F6 Na2 Th1 (No. 162) by PET-MAD-S 1.6 (machine-learned potential) -> conventional cell volume (Z = 1) 140.1 Å³
CdZnTe2 (P3m1) by DFT (PBE) -> unit cell volume 131.2 Å³, number of formula units Z 1, volume per atom 32.81 Å³
CoO2 (Pnnm) by r2SCAN+rVV10 -> unit-cell volume 50.16 Å³, number of atoms in the cell 6, volume per atom 8.360 Å³
Y$_2$AlN$_3$ (P-3m1, trigonal) by DFT (PBE) -> unit cell volume (6 atoms) 76.44 Å³, volume per atom 12.74 Å³
MnFeF$_4$ (Cmmm, orthorhombic) by DFT (PBEsol) -> volume of the unit cell (12 atoms) 148.2 Å³
SrCa$_3$Pd (Pmn2$_1$, orthorhombic) by r2SCAN+rVV10 -> unit cell volume 383.1 Å³, number of formula units Z 2
Rb$_2$NiCl$_5$ (P4/mmm, tetragonal) by r2SCAN+U+rVV10 -> unit cell volume (8 atoms) 224.6 Å³, volume per atom 28.08 Å³
RhAlCu$_4$ (P4/mmm, tetragonal) by r2SCAN+SOC -> unit cell volume 73.46 Å³, number of atoms in the cell 6, volume per atom 12.24 Å³